Simulation summary

Calculations on alpha-thallium tellurite (space group Pban) with r2SCAN+rVV10 yield a unit-cell volume (48 atoms) of 937.9 Å³.
With vdW-DF-cx, we obtain for Bi3InSe6 (space group R3m) a unit-cell volume (hexagonal axes) of 823.8 Å³, a number of atoms in the cell of 30 and a volume per atom of 27.46 Å³.
Calculations on ZrHgSiTe (space group P4/nmm) with r2SCAN+rVV10 yield a volume of the unit cell of 189.4 Å³, a number of formula units Z of 2 and a volume per atom of 23.67 Å³.
With vdW-DF, we obtain for monoclinic ZnCdSSe (space group Cm) a unit cell volume of 427.0 Å³ and a number of formula units Z of 4.
With GGA-PBE, we obtain for rhombohedral La₂Ni₅B₂ (space group R3̄m) a cell volume (hexagonal axes, Z = 6) of 730.6 Å³.
With r2SCAN meta-GGA, we obtain for rhombohedral Sc₂PtAl₃ (space group R3̄m) a cell volume V (hexagonal axes, 18 atoms) of 311.0 Å³.
Calculations on tetragonal LaRuFeSi₂ (space group I4̄m2) with GGA-PBEsol yield a unit cell volume of 165.9 Å³, a number of formula units Z of 2 and a volume per atom of 16.59 Å³.
With PET-OMat-S (machine-learned potential), we obtain for orthorhombic HfNb₂CN₂ (space group Immm) a unit cell volume (12 atoms) of 137.7 Å³.
Calculations on tetragonal Rb₅AgO₂Te (space group P4/mmm) with GGA-PBEsol yield a volume of the conventional unit cell of 299.4 Å³ and a number of atoms in the cell of 9.
Calculations on rhombohedral Pb₂SeTe (space group R3̄m) with GGA-PBEsol yield a unit cell volume (hexagonal axes) of 369.8 Å³, a number of formula units Z of 3 and a volume per atom of 30.82 Å³.
Calculations on triclinic Rb₂TeSeS₄ (space group P1) with r2SCAN meta-GGA yield a volume of the conventional unit cell of 253.9 Å³, a number of atoms in the cell of 8 and a volume per atom of 31.74 Å³.
With OFR2, we obtain for InB4Sb5 (space group Imm2) a cell volume V of 414.0 Å³, a number of atoms in the cell of 20 and a volume per atom of 20.70 Å³.
With rVV10, we obtain for BiTeCl (space group P63mc) a cell volume (6 atoms) of 201.6 Å³.
With GGA-PBEsol, we obtain for orthorhombic ThTlAuSe₃ (space group Cmcm) a cell volume V (24 atoms) of 641.6 Å³.
With r2SCAN+rVV10, we obtain for C22H24Cl2N2O4 (space group P-1) a cell volume (Z = 1) of 521.1 Å³.
Calculations on ZnSnO3 (space group Amm2) with revTPSS yield a unit-cell volume (Z = 2) of 169.4 Å³.